YZn2Ge in P4/mmm, no. 123 by PET-OMAD-S (machine-learned potential) => volume of the unit cell 72.66 Å³, number of atoms in the cell 4
BeNa2GeS4 in I-4 by DFT-r2SCAN => unit-cell volume 330.2 Å³, number of atoms in the cell 16
Mg2HfSn in P4/mmm, no. 123 by DFT-r2SCAN => unit cell volume 83.56 Å³, number of formula units Z 1, volume per atom 20.89 Å³
Ag8Pb in I4/mmm by r²SCAN+SOC => volume of the conventional unit cell 331.3 Å³, number of formula units Z 2